Calculations on GaMgSr (space group P4/nmm, no. 129) with r²SCAN yield an imaginary part of the dielectric constant due to interband transitions at 0.5 eV of 31, an imaginary part of the dielectric constant due to interband transitions at 0.75 eV of 21, an imaginary part of the dielectric constant due to interband transitions at 1 eV of 14, an imaginary part of the dielectric constant due to interband transitions at 1.25 eV of 11, an imaginary part of the dielectric constant due to interband transitions at 1.5 eV of 16 and an imaginary part of the dielectric constant due to interband transitions at 2 eV of 24.
Calculations on Co3MnTi2 (space group Cmmm, no. 65) with r²SCAN yield an imaginary part of the dielectric constant due to interband transitions at 0.5 eV of 26, an imaginary part of the dielectric constant due to interband transitions at 0.75 eV of 21, an imaginary part of the dielectric constant due to interband transitions at 1 eV of 18, an imaginary part of the dielectric constant due to interband transitions at 1.25 eV of 15, an imaginary part of the dielectric constant due to interband transitions at 1.5 eV of 19 and an imaginary part of the dielectric constant due to interband transitions at 2 eV of 22.
Calculations on In21Pd10Pr4 (space group C2/m, no. 12) with r²SCAN yield an imaginary part of the dielectric constant due to interband transitions at 3 eV of 14 and an imaginary part of the dielectric constant due to interband transitions at 5 eV of 6.5.
With r²SCAN, we obtain for AuRuY2 (space group P4/mmm, no. 123) an imaginary part of the dielectric constant due to interband transitions at 0.5 eV of 8.9, an imaginary part of the dielectric constant due to interband transitions at 0.75 eV of 20, an imaginary part of the dielectric constant due to interband transitions at 1 eV of 37, an imaginary part of the dielectric constant due to interband transitions at 1.25 eV of 30, an imaginary part of the dielectric constant due to interband transitions at 1.5 eV of 19 and an imaginary part of the dielectric constant due to interband transitions at 2 eV of 14.
With r²SCAN, we obtain for Al5CePt (space group P4/mmm, no. 123) an imaginary part of the dielectric constant due to interband transitions at 0.5 eV of 57, an imaginary part of the dielectric constant due to interband transitions at 0.75 eV of 41, an imaginary part of the dielectric constant due to interband transitions at 1 eV of 27, an imaginary part of the dielectric constant due to interband transitions at 1.25 eV of 21, an imaginary part of the dielectric constant due to interband transitions at 1.5 eV of 23 and an imaginary part of the dielectric constant due to interband transitions at 2 eV of 21.
Calculations on F6LiV2 (space group P4_2/mnm, no. 136) with r2SCAN+U yield an imaginary part of the dielectric constant due to interband transitions at 0.5 eV of 1.3, an imaginary part of the dielectric constant due to interband transitions at 0.75 eV of 0.11, an imaginary part of the dielectric constant due to interband transitions at 1 eV of 1.8, an imaginary part of the dielectric constant due to interband transitions at 1.25 eV of 0.70, an imaginary part of the dielectric constant due to interband transitions at 1.5 eV of 0.04 and an imaginary part of the dielectric constant due to interband transitions at 2 eV of 0.00.
With r²SCAN, we obtain for Nb5Sb2V (space group P-4m2, no. 115) an imaginary part of the dielectric constant due to interband transitions at 0.5 eV of 88, an imaginary part of the dielectric constant due to interband transitions at 0.75 eV of 57, an imaginary part of the dielectric constant due to interband transitions at 1 eV of 42, an imaginary part of the dielectric constant due to interband transitions at 1.25 eV of 43, an imaginary part of the dielectric constant due to interband transitions at 1.5 eV of 37 and an imaginary part of the dielectric constant due to interband transitions at 2 eV of 31.
With r²SCAN, we obtain for Ba2Au4Ge5 (space group Fmmm) an imaginary part of the dielectric constant due to interband transitions at 0.5 eV of 98, an imaginary part of the dielectric constant due to interband transitions at 0.75 eV of 59, an imaginary part of the dielectric constant due to interband transitions at 1 eV of 39, an imaginary part of the dielectric constant due to interband transitions at 1.25 eV of 27, an imaginary part of the dielectric constant due to interband transitions at 1.5 eV of 23 and an imaginary part of the dielectric constant due to interband transitions at 2 eV of 16.